First-principles data

At the DFT (LDA) level, trigonal Co$_2$Al$_2$Si (P$\bar{3}$m1) shows a volume of 12.4 Å^3/atom. According to r2SCAN+SOC, trigonal LaCrWO$_6$ (P$\bar{3}$1c) has a magnetocrystalline anisotropy K of 0.059 MJ/m³, a magnetocrystalline anisotropy (MCA) of 0.044 meV per magnetic atom and a spin magnetization of 0.29 T. At the r2SCAN+U level, orthorhombic Cs$_2$PuO$_3$ (Cmc2$_1$) shows a magnitude of the spin contribution to the plutonium magnetic moment in the presence of SOC of 3.10 μ_B. According to r2SCAN+rVV10, tetragonal ordered BeTe$_{0.5}$Se$_{0.5}$ (I$\bar{4}$2d) has a volume of 19.6 Å^3/atom. According to BEEF-vdW, trigonal ordered In$_{0.5}$Ga$_{0.5}$As (P3m1) (using the InGaP$_2$ cell parameters) has a lowest Γ-point phonon frequency excluding acoustic modes (imaginary reported as negative) of 34.58 cm⁻¹. At the r2SCAN with HSE06 band edges level, the $\mathrm{V_{O}}$ defect in orthorhombic La$_3$BO$_3$N$_2$ (Pnma) (multiplicity 4, Wyckoff letter c, fractional position 0.4, 0.25, 0.42) (remark: further charges may be stable) shows a (+1/+2) defect level above the top of the valence band of 2.07 eV, a (+1/+2) defect level below the bottom of the conduction band of 0.08 eV, a (0/+1) defect level above the top of the valence band of 2.12 eV and a donor ionization energy (0/+1) of 0.03 eV. According to vdW-DF-cx, Cu2LaO2ScTe2 (P4mm) (remark: doubtful: it includes the strain energy of another functional's geometry) has a ΔE$_f$ of -1.82 eV per atom. According to r2SCAN with HSE06 band edges, O vacancy in Ca2PdO4 (Pbam) (site 4g at 0.21 0.05 0) (remark: further charges may be stable) has an acceptor ionization energy (-1/0) of 1.65 eV, a (-1/0) defect level below the bottom of the conduction band of 0.79 eV, a (-2/-1) defect level above the top of the valence band of 2.33 eV and a (-2/-1) defect level below the bottom of the conduction band of 0.11 eV. According to r2SCAN+rVV10, orthorhombic GeAsSe(001)/hexagonal cadmium selenide (11$\bar{2}$0) has an ideal work of separation of 0.225 J/m², a shortest nearest-neighbour distance across the interface of 3.48 angstrom and an interface dipole of -0.0692 eV. According to r2SCAN+U+rVV10, hexagonal Cs$_3$Fe$_2$Br$_9$ (P6$_3$/mmc) has a root-mean-square displacement of cesium along the c axis at 298 K of 0.171 angstrom, a Cs RMS displacement ⊥ c at 298 K of 0.162 angstrom, a root-mean-square displacement of iron along the c axis at 298 K of 0.136 angstrom, a Fe RMS displacement ⊥ c at 298 K of 0.141 angstrom, a root-mean-square displacement of bromine along the c axis at 298 K of 0.155 angstrom and a Br RMS displacement ⊥ c at 298 K of 0.152 angstrom. At the r2SCAN+SOC level, hole transport in sodalite-type Ca$_4$Al$_6$O$_{13}$ (remark: The holes are so heavy that they may hop rather than move in bands, which the calculation assumes) shows a thermopower at 900 K for a doping level of 1e+18 cm⁻³ of 992 μV K⁻¹, a thermopower at 900 K for a doping level of 1e+19 cm⁻³ of 795 μV K⁻¹, a thermopower at 900 K for a doping level of 1e+20 cm⁻³ of 597 μV K⁻¹ and a thermopower at 900 K for a doping level of 1e+21 cm⁻³ of 401 μV K⁻¹. At the dielectric-dependent PBE0 level, BN$_{0.6}$O$_{0.6}$ on top of 4H-SiC (remark: a learned potential made the glass) shows a computed insulator band gap of 6.899 eV. At the rVV10 level, CuAl2-type FeGe$_2$ shows a volume of 14.8 Å^3/atom. According to DFT (r2SCAN), kalsilite (KAlSiO$_4$) (P6$_3$) has a m* of holes parallel to the (001) plane of 6.6 m_e and a m*$_h$,∥c of 1.4 m_e. According to r2SCAN+rVV10, I4/mcm CuAl2(101) on Pm-3m Ca3SnO(100) has a shortest nearest-neighbour distance across the interface of 1.81 angstrom and an interface dipole of 2.67 eV. According to WC, tetragonal ordered HgS$_{0.5}$Se$_{0.5}$ (P$\bar{4}$m2) has a ΔE$_f$ of -0.21 eV per atom. At the hybrid DFT (HSE06) level, a vacancy of S next to interstitial H in 2H-WS2 (P63/mmc) shows a pair binding energy (energy released on pairing) for Fermi energy at the valence band edge of 1.41 eV, a pair binding energy (energy released on pairing) for Fermi energy at mid-gap of 1.90 eV, a pair binding energy (energy released on pairing) for Fermi energy at the conduction band edge of 1.99 eV and a pair binding energy (energy released on pairing) for neutral defects of 2.16 eV. At the DFT (r2SCAN) level, Hf5TiIn2 (I4/mmm) shows a hafnium 5d density of states at the Fermi energy per eV per hafnium atom of 0.85, a titanium 3d density of states at the Fermi energy per eV per titanium atom of 0.82, an indium 5s density of states at the Fermi energy per eV per indium atom of 0.045 and an indium 5p density of states at the Fermi energy per eV per indium atom of 0.31. At the MACE-MPA-0 (machine-learned potential) level, tetragonal BaMgCu$_5$P$_2$ (P4/mmm) shows a lowest Γ-point phonon frequency excluding acoustic modes (imaginary reported as negative) of 65.30 cm⁻¹. According to DFT (r2SCAN), the (110) facet of tetragonal AgMg$_2$GaS$_4$ (I$\bar{4}$2m) (S termination above 2 Mg, from the bulk band edges) has a surface IP of 6.22 eV. According to DFT-PBEsol, the (100) facet of tetragonal ordered CdS$_{0.8}$Te$_{0.2}$ (I$\bar{4}$m2) (8.5 Å slab) has a surface IP of 5.29 eV. At the DFT (r2SCAN) level, orthorhombic Ca$_2$NbN$_3$ (Cmce) (remark: has imaginary modes; without LO-TO splitting) shows a maximum zone-center phonon frequency (no LO-TO splitting) of 937 cm⁻¹. According to DFT (r2SCAN), a zirconium/InGaP$_2$(001) stack has an interface energy E$_{int}$ of -2.19 J/m². At the DFT-PBEsol level, the (110) facet of cubic TiVRhGa (F$\bar{4}$3m) (6.5 Å slab) shows a magnetic moment of 0.58 μ_B/atom.